First-principles data

Ba₃Cr₂Se₆ (R3̄c)
functional: DFT-r2SCAN
mean free path above which phonons carry half of the heat at 300 K (Boltzmann transport, r²SCAN): 19.8 nm
four-phonon contribution to the total scattering rate of heat-carrying phonons at 300 K (BTE, r2SCAN): 5.0 %